Calculated properties

When tetragonal SrNiRuSi2 (strontium nickel ruthenium silicide) (space group I-4m2) is calculated with r2SCAN, the bulk modulus is 81 GPa.
When orthorhombic CaGe (calcium germanide) (space group Cmcm) (biaxially strained by +3% in the (001) plane) is calculated with LDA, the lowest optical phonon at the zone centre (negative if imaginary) is 80.31 cm⁻¹.
When the (31-1) surface of monoclinic Pb2(SO4)F2 (space group C2/c) (terminated by PbO3F over S) is calculated with r2SCAN, the tensile surface stress averaged over directions is 0.7 N/m.
We ran r2SCAN on hexagonal Er5Si3 (erbium silicide) (space group P63/mcm) and found that its resistivity rise at 300 K is 0.35 % per K, its resistivity at 77 K is 21 μΩ cm, its resistivity of 8nm wire along best of three axes at 300 K is 150 μΩ cm, its current weighted mean free path at 300 K is 3.9 nm, its Drude lifetime at 300 K is 12 fs and its electronic thermal conductivity by Wiedemann Franz at 300 K is 6.7 W/(m K).
When tetragonal intermetallic Mg4Au5Al (space group P4/mmm) is calculated with r2SCAN, the bulk modulus is 99 GPa.
When rhombohedral MgAl2Se2S2 (space group R-3m) is calculated with r2SCAN+rVV10, the highest phonon frequency is 584 cm-1, the mean phonon frequency is 238 cm-1, the Debye temperature of the mean phonon frequency is 456 K, the widest phonon gap is 112 cm-1, the zero point energy is 44.2 meV/atom and the isochoric specific heat at 298 K is 0.511 J/(g K).
When tetragonal AgNi2AlO4 (silver nickel aluminum oxide) (space group I-42m) (biaxially strained by -1.2% in the (110) plane) is calculated with r2SCAN, the strain normal to the (110) plane is 4.314 %.
We ran SOGGA on InAlTe3 (space group P21/m) and found that its bulk modulus is 16 GPa.